{"formula": "spinel Mg2SiO4", "case": "V_{Mg} defect", "xc": "DFT-HSE06", "transition level above valence band (-1/-2) [eV]": 1.79, "transition level below conduction band (-1/-2) [eV]": 5.19}